Ag3Bi4O12 (Im-3)
functional: DFT (r2SCAN)
unscreened free-carrier plasma energy ħω_p: 1.93 eV
solar absorptivity of the opaque material: 64 %
T_vis of a 10 nm film: 59 %
⟨ε2^inter⟩ (800–2500 nm): 14